Simulation summary

r2SCAN+U gives a (1 0 0)-oriented surface of calcium manganese iron oxide (Ca3MnFe2O8) [P21, #4] (top layer half a layer of O, then O) a perpendicular relaxation of the outermost oxygen atoms away from the slab's central plane of -0.33 Å.

r²SCAN gives RbLaGe(CN2)4 [I-4, #82] a Rb 4p PDOS per atom integrated over occupied states of 6.0, an occupied Rb 4p band centre relative to the VBM of -9.88 eV, a La 5d PDOS per atom integrated over occupied states of 1.2, an occupied La 5d band centre relative to the VBM of -3.60 eV, a La 4f PDOS per atom integrated over occupied states of 0.2 and an occupied La 4f band centre relative to the VBM of -2.35 eV.